DFT results

Within r2SCAN+D3(BJ), ordered ZrTe₀.₅Se₀.₅S in P2/m, #10 (m/n superlattice, m = 2, n = 2) is found to have a mean interatomic distance between selenium and its 3 nearest neighbouring atoms of 2.696 Å and a mean interatomic distance between tellurium and its 3 nearest neighbouring atoms of 2.885 Å.